Ag₂ZrTeO₆ (R-3); r2SCAN; static dielectric constant 22
GaSb, Sn atom occupying a Ga lattice site; DD-RSH-CAM (remark: further charges may be stable); transition level above valence band (+1/0) 0.98 eV; transition level below conduction band (+1/0) 0.00 eV
orthorhombic GeAsSe (001) covered by hexagonal Dy (10-10); r2SCAN+rVV10 (remark: this method failed a lab check: work of separation); work of separation 3.75 J/m²
TlF (Pbcm); r2SCAN+rVV10; shear modulus 9.4 GPa; Young's modulus 24.7 GPa; Poisson ratio 0.32; density 9.07 g/cm³; hydrostatic bulk modulus 21.5 GPa; universal anisotropy index 1.1; vs experiment: density 8.23 g/cm³ (277 K), bulk modulus 19.1 GPa
Zr₉V₄S (Cmcm); r2SCAN; rms displacement along one axis at 298 K (Zr) 0.097 Å; rms displacement along one axis at 298 K (V) 0.092 Å; rms displacement along one axis at 298 K (S) 0.092 Å
ordered MnIn₀.₅Ga₀.₅O₃ (R3); r2SCAN + spin-orbit coupling; spin magnetisation 0.87 T
ScCuGa₂ (Cmcm); r2SCAN; phonon energy below which half of the resistivity at 77 K lies 13 meV
Sc5Ni2Bi (I4/mcm), (001) surface; r2SCAN; work function 4.0 eV
NdP₅O₁₄ (P2₁/c); r2SCAN (remark: 4f levels left out); gap slope with pressure 58.9 meV/GPa; computed gap slope with log volume -3.22 eV; computed least direct gap slope with log volume -3.22 eV; hydrostatic bulk modulus 54.7 GPa
CdMn₂SnO₆ (R3), lattice fixed to that of ZnMn₂SnO₆; HSE06; computed band gap 1.9 eV
SrIn₂P₂ (R-3m), electrons; r2SCAN + spin-orbit coupling (remark: The undoped crystal's own electrons and holes change the coefficient by 10 μV/K or more up to 10¹⁸ per cm³ at 900 K, and the second set's often at heavier doping and lower temperature too. Those values hang on the gap, and on giving electrons and holes the same relaxation time. r2SCAN usually makes a gap too narrow. HSE06 gives these bands a gap of 0.95 eV); Seebeck coefficient at 600 K (doping 1e+18 per cm³) -371 μV/K; Seebeck coefficient at 600 K (doping 1e+19 per cm³) -226 μV/K; Seebeck coefficient at 600 K (doping 1e+20 per cm³) -200 μV/K; Seebeck coefficient at 600 K (doping 1e+21 per cm³) -105 μV/K
EuNiF₅ (C2/c); HSE06; computed band gap 3.3 eV
Sr₂RuH₆ (Fm-3m); r2SCAN; vibrational free energy (50 K) 138 meV/atom; vibrational free energy (100 K) 137 meV/atom; vibrational free energy (200 K) 129 meV/atom; vibrational free energy (298 K) 116 meV/atom; vibrational free energy (600 K) 54 meV/atom; vibrational free energy (1000 K) -73 meV/atom
YHfNi₂ (P4/mmm); r2SCAN; states at Fermi level with spin-orbit coupling 0.86 per eV per atom; cohesive energy with spin-orbit coupling 5.20 eV/atom
Ti₃VAl₂N₂ (P-3m1), ordered P-3m1 structure with 17% unlike-atom pairs; MACE-MPA-0 (machine-learned potential); bulk modulus 173 GPa
Lu₂Se₃ (R-3c); HSE06 (remark: without LO-TO splitting); highest zone-center phonon 201 cm⁻¹
Na2RuO3 (C2/c); r2SCAN; shear modulus 63.5 GPa; Young's modulus 159 GPa; Poisson ratio 0.25; density 4.86 g/cm³; hydrostatic bulk modulus 105 GPa; universal anisotropy index 0.36
Re₅Co₂ (R-3m); r2SCAN; largest atomic moment 1.88 μB; magnetisation 0.54 T; size of the spin polarisation at Fermi level 5 %; lead of parallel spins over the best other order 5 meV per magnetic atom
AgPbF₆ (P-1); r2SCAN; density 5.82 g/cm³; energy above competing phases 2 meV/atom; cohesive energy 3.12 eV/atom
ordered TiPtSn₀.₅Si₀.₅ (Pm); r2SCAN; r2SCAN gap without the coupling 1.00 eV
CuGeO₃ (P2₁/c), (010)-oriented surface, thickness t = 13.5 Å; PBEsol (remark: doubtful: two programs disagree under PBEsol); largest spin moment on one atom 0.613 μB
Eu₂BrClF₂ (P4mm), temperature: 300 K; r2SCAN; frequency below which heat is carried (50%) 46 cm-1; frequency below which heat is carried (90%) 160 cm-1
LaPt₄Sn₂ (I4/mcm); r2SCAN; states at the Fermi level per eV per atom of its element (La 5d) 0.37; states at the Fermi level per eV per atom of its element (La 4f) 0.050; states at the Fermi level per eV per atom of its element (Pt 5d) 0.21; states at the Fermi level per eV per atom of its element (Sn 5s) 0.062; states at the Fermi level per eV per atom of its element (Sn 5p) 0.30
Sr11CdSn12O24 (Amm2); HSE06+D3; computed band gap with spin-orbit coupling 1.63 eV; density 5.08 g/cm³; energy above competing phases 251 meV/atom